DFT results

Compound	Symmetry	System	Method	Result
CrTiSbO6	P42nm	at 600 K	r²SCAN+U	median mean free path Λ of thermal energy carriers 36 nm; v_median of heat-carrying phonons 4.2 km/s; thermal-conductivity-weighted median phonon lifetime 7.9 ps
TaTc2O9	P-3m1	temperature: 300	PET-MAD, anharmonic (SCPH), static frequency at 300 K, on a structure that the potential relaxed and DFT didn't	static-limit frequency of the softest q = 0 optical phonon at 300 K from SCPH with a machine-learned force field 118 cm⁻¹
Fe2Zr3Si4	C2/m	(010) surface, 7.8 Å film	HSE	workfunction 4.26 eV
tetragonal K2TeF6	No. 136	-	r²SCAN shifted to the HSE06 gap	direct absorption onset at α = 1 μm⁻¹ 5.52 eV; calculated absorption edge offset above E_g 0.01 eV; direct absorption onset at α = 10 μm⁻¹ 5.52 eV; α at 589 nm (direct transitions only) 0.00 per μm; η_max of an ideal 0.5 μm thick solar cell (direct transitions only) 0.0 %
tetragonal HfRh2Cu	No. 123	O_i^0, pure-element reservoirs, 32-atom supercell	r²SCAN	E_f -1.07 eV
rhombohedral Ta2CTe2	No. 166	-	r²SCAN+rVV10	lightness (L*) 67; CIE 1976 a* coordinate 9; CIELAB b* (+ yellow, − blue) -10; chroma C* 13
hexagonal Hf3Ti3CoSeS	No. 174	(0001) biaxial strain, ε = -0.8%	PET-OMAD-S (machine-learned potential)	average volume per atom 15.8 A^3/atom
monoclinic NiIn4C2	No. 6	-	r²SCAN	formation energy from the elements -0.02 eV atom⁻¹